First-principles data

Calculations on Na$_{2}$SrCdSb$_{2}$ (space group Pmc2$_{1}$) with r2SCAN yield a max(⟨m$_{e}$*⟩, ⟨m$_{h}$*⟩) of 0.49 m₀.